DFT results

DFT (r2SCAN) predicts that Rb2CmO3 (space group C2/m) has a ΔHf of -2.21 eV atom⁻¹.
r²SCAN+rVV10 predicts that monoclinic SrPmAgTe₃ (space group No. 11) has an EFG tensor eigenvalue Vzz for Ag of 1.90 ×10²¹ V/m², an Ag quadrupolar asymmetry parameter ηQ of 0.20, an EFG tensor eigenvalue Vzz for Sr of -2.25 ×10²¹ V/m², a Sr quadrupolar asymmetry parameter ηQ of 0.36, an absolute value of the nuclear quadrupole coupling constant of strontium of 16.6 MHz and a Sr NQR frequency ν_NQR (highest line) of 2.74 MHz.
hybrid DFT (HSE06) predicts that trigonal Sr₃Nb₂MoO₉ (space group No. 164) has a calculated energy gap for one spin direction of 1.54 eV.
hybrid DFT (HSE06) gives hexagonal RbNaSc₂O₄ (space group No. 194) a calculated VBM–CBM gap of 5.31 eV.